Simulation summary

Crystal & Space group & Case & Theory & Remark & Result & lab value \\
\hline
Lu3Pd4 & R-3 & - & r2SCAN with the coupling to phonons & - & r2SCAN Sommerfeld coefficient 6.92 mJ/(mol K²) & - \\
BaCa$_4$Se$_5$ & C2/m & electrons & HSE06+SOC & - & peak relaxation-time-normalized power factor at 300 K 10 ×10¹⁰ W/(m K² s); peak relaxation-time-normalized power factor at 600 K 28 ×10¹⁰ W/(m K² s); peak relaxation-time-normalized power factor at 900 K 48 ×10¹⁰ W/(m K² s) & - \\
zinc-blende BeSe & F-43m & +1.2% biaxial strain parallel to (111) & SevenNet-l3i5 (machine-learned potential) & - & lowest zone-centre optic mode frequency (negative when imaginary) 457.2 cm^-1 & - \\
Sr2ZrO4 & Pbam & interstitial Zr & r2SCAN with HSE06 band edges & further charges may be stable & unpaired-electron count n$_{unp}$ at a net charge of +4 0.00; unpaired-electron count n$_{unp}$ at a net charge of +3 1; unpaired-electron count n$_{unp}$ at a net charge of +2 0.00; unpaired-electron count n$_{unp}$ at a net charge of +1 1; unpaired-electron count n$_{unp}$ at a net charge of 0 2 & - \\
tetragonal SrHfO3 & I4/mcm & +1.5% biaxial strain in the (110) plane, other dimensions held & HSE06+BSE & - & exciton binding energy (lowest direct state) 0.546 eV; RI at 589 nm (incl. excitons) 2.137 & - \\
Li$_4$Pu$_3$AsS$_8$ & R-3m & - & DFT (r2SCAN) & - & formation energy relative to the convex hull 56 meV atom⁻¹; E$_{coh}$ 4.23 eV per atom; crystal density 5.49 g/cm3; energy of formation including the spin-orbit interaction -1.554 eV per atom & - \\
NiRu$_5$Ga$_6$ & Immm & - & DFT (r2SCAN) & - & spectral reflectance R(λ) at 450 nm 42 %; spectral reflectance R(λ) at 550 nm 44 %; spectral reflectance R(λ) at 633 nm 42 %; spectral reflectance R(λ) at 650 nm 42 % & - \\
K$_2$TlNiF$_6$ & R-3 & - & r2SCAN+U & - & main component V$_{zz}$ of the EFG tensor at Ni 0.36 ×10²¹ V/m²; EFG asymmetry parameter η at the Ni site 0.01; modulus of the nickel nuclear quadrupole coupling e²Qq/h 1.41 MHz; highest NQR transition frequency for Ni 0.705 MHz & - \\
Ca$_2$RuIrO$_6$ & C2/m & - & vdW-DF-cx & doubtful & heat of formation -2.03 eV per atom & - \\
Tm6FeSb2 & P-62m & - & r2SCAN+rVV10 & - & distance between the nearest thulium and iron atoms 2.79 Å; distance between the nearest thulium and antimony atoms 3.13 Å & - \\
Ba$_2$Pt$_6$GaAs & R-3m & - & DFT (r2SCAN) & - & real part of the relative permittivity at 633 nm 5.0; absorptive part ε$_2$ of the complex permittivity for 633 nm light 18 & - \\
VSn & I4/mmm & - & rev-vdW-DF2 & - & calculated E$_g$ 0.00 eV & - \\
SrV3(BO3)4 & P1 & - & r2SCAN+U & - & saturation magnetization 0.29 T & - \\
delafossite AgScO$_2$ & R-3m & Mn$_\text{Sc}$ defect & r2SCAN with HSE06 band edges & - & unpaired-electron count n$_{unp}$ at a net charge of +1 3; unpaired-electron count n$_{unp}$ at a net charge of 0 4; unpaired-electron count n$_{unp}$ at a net charge of -1 5 & - \\
melt-quenched amorphous B$_{0.64}$Si$_{0.36}$O$_{1.68}$ & - & - & r2SCAN+rVV10 & a learned potential made the glass & mass per unit volume 2.002 g/cm3; modulus of elasticity 31.721 GPa; average coordination number of the cations 3.364; average bond length d$_{avg}$ 1.475 Å; per-atom formation energy -2.697 eV per atom & - \\
spinel Sn$_3$N$_4$ & - & - & DFT (r2SCAN) & - & Sn phonon band center 191 cm^-1; N phonon band center 530 cm^-1 & - \\
TiCrGeC & P-3m1 & - & DFT (r2SCAN) & - & C11 294 GPa; C12 93.5 GPa; C13 94.8 GPa; C33 275 GPa; C44 108 GPa; C14 -8.5 GPa & - \\
melt-quenched amorphous silicon calcium boron oxynitride (Ca/(Si+Ca+B) = 0.17, B/(Si+Ca+B) = 0.11, N/(N+O) = 0.59) & - & - & r2SCAN+rVV10 & a learned potential made the glass & average bond length d$_{avg}$ 1.889 Å; per-atom formation energy -1.84 eV per atom & - \\
monoclinic SrNb$_2$O$_6$ & - & - & r2SCANh & - & low-frequency dielectric constant 30.1 & static permittivity = 20.1 (ceramic, at microwave frequency) \\
C$_{17}$H$_{12}$Cl$_4$N$_2$O$_4$ & P-1 & - & r2SCAN+rVV10 & - & average atomic basin volume of carbon from Bader analysis 9.9 Å³; average atomic basin volume of hydrogen from Bader analysis 5.1 Å³; average atomic basin volume of oxygen from Bader analysis 17.2 Å³; average atomic basin volume of nitrogen from Bader analysis 13.1 Å³; average atomic basin volume of chlorine from Bader analysis 29.5 Å³ & - \\
La4P3F & Cmmm & - & DFT (LDA) & - & mean density of states in a window of roughly ±0.4 eV centred on E$_F$ 0.391 states/eV per atom & - \\
Ba$_3$Bi$_2$ & P-3m1 & - & r2SCAN+rVV10 & - & rms vibrational amplitude of barium along a single axis at T = 298 K 0.143 Å; rms vibrational amplitude of bismuth along a single axis at T = 298 K 0.125 Å & - \\
YFeF6 & Fm-3m & (001) surface, 8.2 Å film & PBEsol+DMFT & - & calculated E$_g$ 5.68 eV & - \\
BaLa$_4$Au$_5$ & P4/mmm & - & DFT (r2SCAN) & - & main component V$_{zz}$ of the EFG tensor at Ba -7.34 ×10²¹ V/m²; EFG asymmetry parameter η at the Ba site 0.00; modulus of the barium nuclear quadrupole coupling e²Qq/h 41.9 MHz; highest NQR transition frequency for Ba 20.9 MHz & - \\